DFT results

Crystal	Space group	Theory	Result
orthorhombic YbNiIn₂	Cmcm	DFT (r2SCAN)	closest Ni–In contact distance 2.66 Å; closest Yb–Ni contact distance 2.89 Å
tetragonal Ba₂CaCu₂MoO₈	P4/mmm	DFT (r2SCAN)	closest Mo–O contact distance 1.87 Å; closest Cu–O contact distance 1.94 Å; closest Ca–O contact distance 2.48 Å; closest Ba–O contact distance 2.76 Å